r2SCAN+rVV10 gives tetragonal cadmium indium iodide (CdIn$_{4}$I$_{6}$) [P4/mnc] a unit cell volume (Z = 2) of 781.7 Å³ and a volume per atom of 35.53 Å³. DFT-r2SCAN predicts that monoclinic potassium chromium manganese phosphide (K$_{3}$CrMn$_{2}$P$_{3}$) [C2/m] has a unit cell volume (Z = 4) of 817.9 Å³. DFT-PBEsol gives orthorhombic Ta-Ti-Ru-Co compound TaTiRu$_{2}$Co$_{2}$ [Imm2] a unit cell volume of 161.6 Å³, a number of atoms in the cell of 12 and a volume per atom of 13.47 Å³. LAK gives O3-CoLiO₂ a unit cell volume (hexagonal axes, Z = 3) of 98.84 Å³. DFT-r2SCAN predicts that triclinic Zr-Ru compound Zr$_{13}$Ru$_{2}$ [P-1] has a unit cell volume of 331.6 Å³ and a number of formula units Z of 1. PET-OMAD-S (machine-learned potential) predicts that Na₂PbPBr [Cmmm] has a unit cell volume (Z = 2) of 283.0 Å³ and a volume per atom of 28.30 Å³. DFT-r2SCAN gives 6H-BaTcO3 [P63/mmc] a unit cell volume (Z = 6) of 407.1 Å³. OFR2 predicts that tetragonal Ba-Mg-Al compound BaMg$_{6}$Al$_{2}$ [P4/mmm] has a unit cell volume of 220.7 Å³ and a number of atoms in the cell of 9. PET-OMat-S (machine-learned potential) gives monoclinic titanium ruthenium nickel silicide (TiRuNi$_{2}$Si$_{8}$) [P2/m] a unit cell volume (12 atoms) of 174.6 Å³. DFT-r2SCAN predicts that tetragonal Ca$_{2}$ZrO$_{2}$Se$_{2}$ [I4/mmm] has a unit cell volume of 268.4 Å³, a number of atoms in the cell of 14 and a volume per atom of 19.17 Å³. DFT-HSE06 predicts that monoclinic Sb$_{2}$O$_{5}$ [C2/c] has a unit cell volume (28 atoms) of 321.5 Å³. DFT-PBEsol gives L12 Co$_{3}$Pt a unit cell volume (Z = 1) of 46.92 Å³. DFT-HSE06 gives hexagonal Sr-Hf-Cu-Al compound SrHfCu$_{4}$Al$_{2}$ [P-6m2] a unit cell volume of 145.1 Å³ and a number of atoms in the cell of 8. DFT-r2SCAN gives hexagonal zirconium osmium aluminum silicide (Zr$_{3}$Os$_{3}$AlSi$_{2}$) [P-62m] a unit cell volume (Z = 1) of 145.5 Å³ and a volume per atom of 16.17 Å³. DFT-PBE predicts that triclinic Ta$_{4}$O$_{5}$S$_{5}$ [P-1] has a unit cell volume (14 atoms) of 334.5 Å³. DFT-HSE06 gives cubic Zr-V-W compound ZrV$_{4}$W [F-43m] a unit cell volume of 359.0 Å³, a number of formula units Z of 4 and a volume per atom of 14.96 Å³.